Calculated properties

Task: estimate the r2SCAN result for Co1 P1 Pt1 (F-43m).
Answer: energy above hull 64 meV/atom, cohesive energy 5.01 eV/atom, states at Fermi level 0.33 per eV per atom, unenhanced Sommerfeld coefficient 2.34 mJ/(mol K²), density 11.71 g/cm³ and formation energy with spin-orbit coupling -0.395 eV/atom

Q: What does r2SCAN give for Cu1 Mn3 Ti4 (P4/mmm)?
A: The energy above hull is 9 meV/atom, the cohesive energy is 4.16 eV/atom, the states at Fermi level is 0.84 per eV per atom, the unenhanced Sommerfeld coefficient is 15.84 mJ/(mol K²) and the density is 6.32 g/cm³.

Q: What does r2SCAN give for Co2 Pt1 Zr1 (P4/mmm)?
A: The energy above hull is 151 meV/atom, the cohesive energy is 5.66 eV/atom, the states at Fermi level is 0.53 per eV per atom, the unenhanced Sommerfeld coefficient is 5.00 mJ/(mol K²), the density is 11.77 g/cm³ and the formation energy with spin-orbit coupling is -0.447 eV/atom.

Q: What does r2SCAN+rVV10 give for Ba3Ni2Sb4 (C2/m)?
A: The energy above hull is 114 meV/atom, the cohesive energy is 3.85 eV/atom, the states at Fermi level is 0.50 per eV per atom, the unenhanced Sommerfeld coefficient is 10.71 mJ/(mol K²), the density is 5.93 g/cm³ and the formation energy with spin-orbit coupling is -0.775 eV/atom.

Task: estimate the r2SCAN+rVV10 result for Sr8Bi5Se (I-4).
Answer: energy above hull 24 meV/atom, cohesive energy 3.49 eV/atom, states at Fermi level 0.51 per eV per atom, unenhanced Sommerfeld coefficient 16.8 mJ/(mol K²), density 6.06 g/cm³ and formation energy with spin-orbit coupling -1.280 eV/atom

Q: What does r2SCAN give for Ga1 Hf4 N2 P1 (P-6m2)?
A: The energy above hull is 96 meV/atom, the cohesive energy is 6.53 eV/atom, the states at Fermi level is 0.30 per eV per atom, the unenhanced Sommerfeld coefficient is 5.60 mJ/(mol K²), the density is 11.66 g/cm³ and the formation energy with spin-orbit coupling is -1.371 eV/atom.

Q: What does r2SCAN give for Ta1 Ti5 (Cm)?
A: The energy above hull is 55 meV/atom, the cohesive energy is 5.18 eV/atom, the states at Fermi level is 1.02 per eV per atom, the unenhanced Sommerfeld coefficient is 14.40 mJ/(mol K²), the density is 6.66 g/cm³ and the formation energy with spin-orbit coupling is 0.052 eV/atom.

Q: What does r2SCAN give for B2 Ce1 Eu2 N4 (Immm)?
A: The energy above hull is 26 meV/atom, the cohesive energy is 5.78 eV/atom, the states at Fermi level is 0.80 per eV per atom, the unenhanced Sommerfeld coefficient is 17.01 mJ/(mol K²) and the density is 7.35 g/cm³.

Task: estimate the r2SCAN result for Mg6ZnIn2 (P-62m).
Answer: energy above hull 7 meV/atom, cohesive energy 1.95 eV/atom, states at Fermi level 0.40 per eV per atom, unenhanced Sommerfeld coefficient 8.46 mJ/(mol K²) and density 3.80 g/cm³

Task: estimate the r2SCAN+rVV10 result for Ba2CeCu2Te5 (C2/m).
Answer: energy above hull 11 meV/atom, cohesive energy 4.27 eV/atom, states at Fermi level 0.72 per eV per atom, unenhanced Sommerfeld coefficient 17.1 mJ/(mol K²), density 6.26 g/cm³ and formation energy with spin-orbit coupling -1.314 eV/atom

Q: What does r2SCAN give for SrMg2Au2Sn2 (R-3m)?
A: The energy above hull is 46 meV/atom, the cohesive energy is 3.22 eV/atom, the states at Fermi level is 0.23 per eV per atom, the unenhanced Sommerfeld coefficient is 3.78 mJ/(mol K²), the density is 7.62 g/cm³ and the formation energy with spin-orbit coupling is -0.572 eV/atom.

Task: estimate the r2SCAN result for Al1 Ba2 Zn7 (P-4m2).
Answer: energy above hull 60 meV/atom, cohesive energy 2.01 eV/atom, states at Fermi level 0.64 per eV per atom, unenhanced Sommerfeld coefficient 15.1 mJ/(mol K²) and density 5.70 g/cm³

Q: What does r2SCAN+rVV10 give for Al1 Cu2 Sr2 (R-3m)?
A: The energy above hull is 25 meV/atom, the cohesive energy is 3.34 eV/atom, the states at Fermi level is 0.65 per eV per atom, the unenhanced Sommerfeld coefficient is 7.60 mJ/(mol K²) and the density is 3.81 g/cm³.

Task: estimate the r2SCAN result for As3 Ca1 Ni4 (P4/mmm).
Answer: energy above hull 48 meV/atom, cohesive energy 4.18 eV/atom, states at Fermi level 0.70 per eV per atom, unenhanced Sommerfeld coefficient 13.28 mJ/(mol K²) and density 6.85 g/cm³

Task: estimate the r2SCAN result for Mg1 Sr1 Zn3 (P4₂/mmc).
Answer: energy above hull 35 meV/atom, cohesive energy 1.77 eV/atom, states at Fermi level 0.56 per eV per atom, unenhanced Sommerfeld coefficient 6.60 mJ/(mol K²) and density 4.69 g/cm³

Task: estimate the r2SCAN result for Ga7 Zn3 (C2/m).
Answer: energy above hull 125 meV/atom, cohesive energy 2.30 eV/atom, states at Fermi level 0.34 per eV per atom, unenhanced Sommerfeld coefficient 8.1 mJ/(mol K²) and density 6.59 g/cm³